Formula; Symmetry; Theory; Result
tetragonal MnMg2CaS4; I4/mmm, No. 139; DFT-r2SCAN; "one-dimensional r.m.s. amplitude of vibration of calcium atoms at 0 K 0.048 angstrom; one-dimensional r.m.s. amplitude of vibration of magnesium atoms at 0 K 0.064 angstrom; one-dimensional r.m.s. amplitude of vibration of manganese atoms at 0 K 0.053 angstrom; one-dimensional r.m.s. amplitude of vibration of sulfur atoms at 0 K 0.053 angstrom"
trigonal ZnMgSe2; P3m1, No. 156; r2SCAN+rVV10; "one-dimensional r.m.s. amplitude of vibration of magnesium atoms at 0 K 0.060 angstrom; one-dimensional r.m.s. amplitude of vibration of zinc atoms at 0 K 0.050 angstrom; one-dimensional r.m.s. amplitude of vibration of selenium atoms at 0 K 0.045 angstrom"